- Ba2GdAlSe5 in No. 2: r²SCAN+rVV10 total magnetic moment per atom 0.00 μ_B/atom
- FeAl15Ge16O48 in No. 149: r²SCAN (remark: the magnetic order is undecided) total magnetic moment per atom 0.06 μ_B/atom
- NaCu9Ge4 in I4/mcm: r²SCAN total magnetic moment per atom 0.00 μ_B/atom
- V4O5F7 in P1: r²SCAN+U total magnetic moment per atom 0.00 μ_B/atom
- Sr2Cr3As2O2 in No. 139: r²SCAN total magnetic moment per atom 0.00 μ_B/atom
- Hf2MnZn in P4/mmm: r²SCAN total magnetic moment per atom 0.45 μ_B/atom
- Na2ClF6 in No. 14: r²SCAN total magnetic moment per atom 0.00 μ_B/atom
- TiTa4N6 in No. 182: r²SCAN total magnetic moment per atom 0.00 μ_B/atom